Computed values

At the DFT-r2SCAN level, L12 ScAl3 (Pm-3m) shows a mean force-constant self-term for Sc of 170 N/m and a mean force-constant self-term for Al of 105 N/m.